First-principles data

Compound & Symmetry & Functional & Remark & Formation energy from the elements [eV atom⁻¹] \\
\hline
beta-Y$_2$NCl$_3$ & - & r2SCAN meta-GGA & - & -2.46 \\
intermetallic Co$_3$AuAl$_4$ & P4/mmm, tetragonal & r2SCAN meta-GGA & - & -0.46 \\
ordered ZnS$_{0.6}$Se$_{0.2}$Te$_{0.2}$ & R3m, rhombohedral & DFT (PBEsol) & - & -0.67 \\
HoMnPS & P63mc & r²SCAN+rVV10 & - & -1.51 \\
SrCaNi10 & Pmmm & r2SCAN meta-GGA & - & -0.03 \\
Sr4NiGa3 & Pmm2 & r2SCAN meta-GGA & - & -0.35 \\
SnMo$_3$S$_7$Te & P3m1, trigonal & N12 & doubtful: it includes the strain energy of another functional's geometry & -0.52 \\
ordered Zn$_{0.25}$Hg$_{0.75}$Te & Amm2, orthorhombic & r2SCAN meta-GGA & - & -0.27 \\